Reported measurements

[measured] I (mean over range, 275 to 320 K): heat capacity = 3.34 k_B per atom
[measured] I (Regnault 1840s value): heat capacity = 3.457 k_B per atom
[measured] I (orthorhombic, 293 K): heat capacity = 3.33 k_B per atom
[measured] I (mean over 0-100 C, 273 to 373 K): heat capacity = 3.36 k_B per atom